First-principles data

PBEsol gives Ba2Sn3O8 (space group C2/m) a unit cell volume (Z = 2) of 418.1 Å³ and a volume per atom of 16.08 Å³.